Q: What does r2SCAN + SOC give for conduction electrons in Zn3Al2SeS5 (space group R3, rhombohedral)?
A: The highest power factor normalised by the relaxation time at 300 K with a Seebeck coefficient of magnitude no less than 100 microvolts per K is 2.0 ×10¹⁰ W/(m K² s) and the highest power factor normalised by the relaxation time at 600 K with a Seebeck coefficient of magnitude no less than 100 microvolts per K is 32 ×10¹⁰ W/(m K² s).

Q: What does r2SCAN + SOC give for conduction electrons in M'-yttrium tantalate?
A: The max. power factor/τ (T = 300 K) is 11 ×10¹⁰ W/(m K² s), the max. power factor/τ (T = 600 K) is 22 ×10¹⁰ W/(m K² s) and the max. power factor/τ (T = 900 K) is 28 ×10¹⁰ W/(m K² s).

Task: estimate the HSE06 + SOC result for electrons in Pt5InP (space group P4/mmm).
Answer: max. power factor/τ (T = 300 K) 0.26 ×10¹⁰ W/(m K² s), max. power factor/τ (T = 600 K) 1.4 ×10¹⁰ W/(m K² s) and max. power factor/τ (T = 900 K) 4.0 ×10¹⁰ W/(m K² s)

Q: What does hybrid DFT (HSE06) give for holes in NaSmS2 (space group R-3m)?
A: The max. power factor/τ (T = 300 K) is 20 ×10¹⁰ W/(m K² s), the max. power factor/τ (T = 600 K) is 48 ×10¹⁰ W/(m K² s) and the max. power factor/τ (T = 900 K) is 73 ×10¹⁰ W/(m K² s).

Task: estimate the HSE06 + SOC result for holes in CaYCuTe2Se (space group Cmcm, orthorhombic).
Answer: highest power factor normalised by the relaxation time at 300 K with a Seebeck coefficient of magnitude no less than 100 microvolts per K 2.2 ×10¹⁰ W/(m K² s) and highest power factor normalised by the relaxation time at 600 K with a Seebeck coefficient of magnitude no less than 100 microvolts per K 14 ×10¹⁰ W/(m K² s)

Q: What does HSE06 + SOC give for conduction electrons in Ca2VN3 (space group C2/c, monoclinic)?
A: The max. power factor/τ (T = 300 K) is 13 ×10¹⁰ W/(m K² s), the max. power factor/τ (T = 600 K) is 22 ×10¹⁰ W/(m K² s) and the max. power factor/τ (T = 900 K) is 28 ×10¹⁰ W/(m K² s).

Q: What does r2SCAN + SOC give for holes in Ga4SnSb2Te (space group I-42m) (remark: The undoped crystal's own electrons and holes change the coefficient by 10 μV/K or more up to 10¹⁸ per cm³ at 600 K and up to 10¹⁹ at 900 K, and the second set's often at heavier doping and lower temperature too. Those values, of which some even have their sign reversed, hang on the gap, and on giving electrons and holes the same relaxation time. r2SCAN usually makes a gap too narrow. HSE06 gives these bands a gap of 0.63 eV)?
A: The max. power factor/τ (T = 300 K) is 4.9 ×10¹⁰ W/(m K² s), the max. power factor/τ (T = 600 K) is 18 ×10¹⁰ W/(m K² s) and the max. power factor/τ (T = 900 K) is 37 ×10¹⁰ W/(m K² s).

Q: What does HSE06 + SOC give for holes in WO2(SeO3) (space group Cc, monoclinic)?
A: The max. power factor/τ (T = 300 K) is 12 ×10¹⁰ W/(m K² s), the max. power factor/τ (T = 600 K) is 21 ×10¹⁰ W/(m K² s) and the max. power factor/τ (T = 900 K) is 26 ×10¹⁰ W/(m K² s).

Q: What does HSE06 + SOC give for electrons in CdZnGe2As4 (space group I-4)?
A: The max. power factor/τ (T = 300 K) is 3.1 ×10¹⁰ W/(m K² s), the max. power factor/τ (T = 600 K) is 11 ×10¹⁰ W/(m K² s) and the max. power factor/τ (T = 900 K) is 25 ×10¹⁰ W/(m K² s).

Q: What does r2SCAN + SOC give for conduction electrons in Ag2HgSnTe2S2 (space group Fmm2, orthorhombic) (remark: The undoped crystal's own electrons and holes change the coefficient by 10 μV/K or more up to 10¹⁸ per cm³ at 300 K, up to 10¹⁹ at 600 K and up to 10²⁰ at 900 K, and the second set's often at heavier doping and lower temperature too. Those values hang on the overlap, and on giving electrons and holes the same relaxation time. r2SCAN can close a real gap. HSE06 gives these bands a gap of 0.29 eV)?
A: The highest power factor normalised by the relaxation time at 600 K with a Seebeck coefficient of magnitude no less than 100 microvolts per K is 6.7 ×10¹⁰ W/(m K² s) and the highest power factor normalised by the relaxation time at 900 K with a Seebeck coefficient of magnitude no less than 100 microvolts per K is 17 ×10¹⁰ W/(m K² s).

Q: What does HSE06 + SOC give for holes in Mg5ZnO6 (space group C2/m)?
A: The max. power factor/τ (T = 300 K) is 8.8 ×10¹⁰ W/(m K² s), the max. power factor/τ (T = 600 K) is 31 ×10¹⁰ W/(m K² s) and the max. power factor/τ (T = 900 K) is 46 ×10¹⁰ W/(m K² s).

Task: estimate the r2SCAN + SOC result for holes in BaCa6O(PO4)4 (space group R-3m) (remark: The holes are so heavy that they may hop rather than move in bands, which the calculation assumes).
Answer: max. power factor/τ (T = 300 K) 8.0 ×10¹⁰ W/(m K² s), max. power factor/τ (T = 600 K) 6.9 ×10¹⁰ W/(m K² s) and max. power factor/τ (T = 900 K) 5.5 ×10¹⁰ W/(m K² s)

Task: estimate the r2SCAN + SOC result for holes in Ca4LaO(BO3)3 (space group Cm).
Answer: max. power factor/τ (T = 300 K) 6.2 ×10¹⁰ W/(m K² s), max. power factor/τ (T = 600 K) 9.8 ×10¹⁰ W/(m K² s) and max. power factor/τ (T = 900 K) 10 ×10¹⁰ W/(m K² s)

Task: estimate the HSE06 + SOC result for conduction electrons in Mg6Bi2AsN (space group Fm-3m, cubic).
Answer: highest power factor normalised by the relaxation time at 300 K with a Seebeck coefficient of magnitude no less than 100 microvolts per K 0.62 ×10¹⁰ W/(m K² s)

Task: estimate the r2SCAN + SOC result for holes in C14H12CdN8S2 (space group P-1, triclinic) (remark: The holes are so heavy that they may hop rather than move in bands, which the calculation assumes).
Answer: max. power factor/τ (T = 300 K) 0.80 ×10¹⁰ W/(m K² s), max. power factor/τ (T = 600 K) 1.1 ×10¹⁰ W/(m K² s) and max. power factor/τ (T = 900 K) 3.1 ×10¹⁰ W/(m K² s)

Task: estimate the r2SCAN + SOC result for conduction electrons in HfZrON2 (space group I4mm, tetragonal).
Answer: max. power factor/τ (T = 300 K) 10 ×10¹⁰ W/(m K² s), max. power factor/τ (T = 600 K) 20 ×10¹⁰ W/(m K² s) and max. power factor/τ (T = 900 K) 29 ×10¹⁰ W/(m K² s)

Task: estimate the HSE06 + SOC result for conduction electrons in Ba2LaTaO6 (space group C2/m, monoclinic).
Answer: max. power factor/τ (T = 300 K) 14 ×10¹⁰ W/(m K² s), max. power factor/τ (T = 600 K) 44 ×10¹⁰ W/(m K² s) and max. power factor/τ (T = 900 K) 76 ×10¹⁰ W/(m K² s)

Q: What does HSE06 + SOC give for conduction electrons in SrCa2SbN (space group P4/mmm, tetragonal)?
A: The max. power factor/τ (T = 300 K) is 5.3 ×10¹⁰ W/(m K² s), the max. power factor/τ (T = 600 K) is 14 ×10¹⁰ W/(m K² s) and the max. power factor/τ (T = 900 K) is 25 ×10¹⁰ W/(m K² s).

Q: What does r2SCAN + SOC give for conduction electrons in Ba2ScO3F (space group I4mm, tetragonal)?
A: The max. power factor/τ (T = 300 K) is 3.1 ×10¹⁰ W/(m K² s), the max. power factor/τ (T = 600 K) is 8.4 ×10¹⁰ W/(m K² s) and the max. power factor/τ (T = 900 K) is 18 ×10¹⁰ W/(m K² s).

Q: What does HSE06 + SOC give for electrons in ZnSeO4 (space group Cmcm)?
A: The max. power factor/τ (T = 300 K) is 2.6 ×10¹⁰ W/(m K² s), the max. power factor/τ (T = 600 K) is 7.3 ×10¹⁰ W/(m K² s) and the max. power factor/τ (T = 900 K) is 13 ×10¹⁰ W/(m K² s).

Q: What does HSE06 + SOC give for conduction electrons in Na2PtS2 (space group Cmc2_1, orthorhombic)?
A: The max. power factor/τ (T = 300 K) is 17 ×10¹⁰ W/(m K² s), the max. power factor/τ (T = 600 K) is 47 ×10¹⁰ W/(m K² s) and the max. power factor/τ (T = 900 K) is 82 ×10¹⁰ W/(m K² s).

Q: What does HSE06 + SOC give for holes in BaAu2(SO4)4 (space group C2/m, monoclinic) (remark: The holes are so heavy that they may hop rather than move in bands, which the calculation assumes)?
A: The max. power factor/τ (T = 300 K) is 7.4 ×10¹⁰ W/(m K² s), the max. power factor/τ (T = 600 K) is 6.7 ×10¹⁰ W/(m K² s) and the max. power factor/τ (T = 900 K) is 5.9 ×10¹⁰ W/(m K² s).

Task: estimate the HSE06 + SOC result for conduction electrons in alpha-gold monoselenide.
Answer: max. power factor/τ (T = 300 K) 5.3 ×10¹⁰ W/(m K² s), max. power factor/τ (T = 600 K) 16 ×10¹⁰ W/(m K² s) and max. power factor/τ (T = 900 K) 28 ×10¹⁰ W/(m K² s)

Task: estimate the r2SCAN + SOC result for conduction electrons in wollastonite (calcium metasilicate) (space group P-1, triclinic).
Answer: max. power factor/τ (T = 300 K) 2.9 ×10¹⁰ W/(m K² s), max. power factor/τ (T = 600 K) 8.1 ×10¹⁰ W/(m K² s) and max. power factor/τ (T = 900 K) 15 ×10¹⁰ W/(m K² s)